Simulation summary

At the r2SCAN meta-GGA level, TlAs2O6 [P-31m, no. 162] (evaluated at temperature T = 600 K) shows a median free path (heat carriers) of 5.6 nm, a median speed (heat carriers) of 2.4 km/s and a median lifetime (heat carriers) of 1.6 ps. At the r2SCAN+U level, Zn2Fe3CrO8 [R-3m, no. 166] (evaluated at temperature T = 300 K) shows a median free path (heat carriers) of 190 nm, a median speed (heat carriers) of 3.6 km/s and a median lifetime (heat carriers) of 40 ps.